At the r²SCAN+rVV10 level, magnesium amidoborane monoammoniate (Mg(NH₃)(H₅BN)₂) (P2₁/c) shows a V/N of 8 Å3/atom.

According to r2SCAN meta-GGA, NiV3S6 (P-1) has a calculated band gap in the semiconducting spin channel of 0.56 eV.

According to revTPSS, zirconium titanate (ZrTiO₄) (I4₁md) (under 9 GPa pressure) has a harmonic mean of the directional hole effective masses of 1.891 mₑ.

According to r2SCAN meta-GGA, Ta₃Rh₂Ir (P4/mmm) (remark: metallic, and in good metals electrons carry most of the heat) has a ratio of bulk to shear moduli (K/G) of 2.79, a longitudinal acoustic velocity of 4.89 km/s, a shear-wave speed cs of 2.41 km/s, a Debye velocity of 2.70 km/s, a characteristic Debye temperature Θ of 322 K and a κ_min of 0.86 W m⁻¹ K⁻¹.